[PBEsol] ordered Si0.5Ge0.5 [Imm2]: unit cell volume (20 atoms) = 425.1 Å³
[r²SCAN] CuCoS4 [P2/m]: unit cell volume (Z = 1) = 92.58 Å³, volume per atom = 15.43 Å³
[r2SCAN+rVV10] SnCdSeTe [P63mc]: unit cell volume (Z = 2) = 263.9 Å³
[r2SCAN+U] YBi7W2Te2O24 [P1]: unit cell volume = 477.0 Å³, number of formula units Z = 1, volume per atom = 13.25 Å³
[r2SCAN+SOC] Cu2AuSn2 [P3m1]: unit cell volume (5 atoms) = 92.51 Å³
[PBE] β-quartz silicon dioxide: unit cell volume = 126.2 Å³, number of formula units Z = 3
[PBEsol] Zr2CuAl2 [P4/mbm]: unit cell volume (Z = 2) = 177.2 Å³
[AM05] marcasite-type chromium diantimonide: unit cell volume (Z = 2) = 130.8 Å³, volume per atom = 21.80 Å³
[HSE06+D3(BJ)] Sb2S [P4/nmm]: unit cell volume = 137.2 Å³, number of atoms in the cell = 6
[r2SCAN+rVV10] RbAuInCl6 [C2]: unit cell volume = 542.0 Å³, number of atoms in the cell = 18
[r²SCAN] Ca2FeRhSn4 [Amm2]: unit cell volume = 359.7 Å³, number of formula units Z = 2
[LDA] IrPt2Cu [Pmmm]: unit cell volume = 55.18 Å³, number of formula units Z = 1
[PBE] CsAlF4 (cesium tetrafluoroaluminate) [I-42m]: unit cell volume (12 atoms) = 295.7 Å³
[r²SCAN] TiCo7 [Fm-3m] (remark: doubtful): unit cell volume = 362.1 Å³, number of formula units Z = 4, volume per atom = 11.32 Å³
[PBEsol] LaCuOS (lanthanum copper oxysulfide) [P4/nmm]: unit cell volume = 129.9 Å³, number of atoms in the cell = 8
[rVV10] ReSTe [R3m]: unit cell volume (hexagonal axes, Z = 3) = 196.3 Å³, volume per atom = 21.81 Å³
[PBEsol] ordered Ta0.5Nb0.5Au2 [Cmmm]: unit cell volume (12 atoms) = 201.7 Å³
[PBEsol] ScCu2GaO4 [P-3m1]: unit cell volume = 93.85 Å³, number of atoms in the cell = 8
[PBE] K6AsI3 [R-3]: unit cell volume (hexagonal axes, Z = 6) = 3315 Å³
[PET-OMat-S (machine-learned potential)] CeCoGe3 [I4mm]: unit cell volume (10 atoms) = 182.5 Å³, volume per atom = 18.25 Å³
[r²SCAN] Pt13Cu2Zn5 [P4/mmm]: unit cell volume = 288.0 Å³, number of atoms in the cell = 20, volume per atom = 14.40 Å³
[r²SCAN] Sn2SiSe4 [Cm]: unit cell volume = 433.9 Å³, number of atoms in the cell = 14, volume per atom = 30.99 Å³
[HSE06] delafossite CuGaO2 [R-3m]: unit cell volume (hexagonal axes, Z = 3) = 131.8 Å³, volume per atom = 10.98 Å³
[PBEsol] Pt2Ag [P21/m]: unit cell volume = 185.2 Å³, number of atoms in the cell = 12